| formula | space group | case | method | result |
|---|---|---|---|---|
| (110) Sc2FeIn surface | P4/mmm, no. 123 | 6.7 Å thin film | PBEsol+SOC | WF 3.9 eV |
| La2IrAgZn | P2_1/m, no. 11 | - | DFT (r2SCAN) | second-order elastic constant C11 57.8 GPa; second-order elastic constant C12 49.6 GPa; second-order elastic constant C13 45.0 GPa; second-order elastic constant C22 94.7 GPa; second-order elastic constant C23 46.6 GPa; second-order elastic constant C33 65.8 GPa |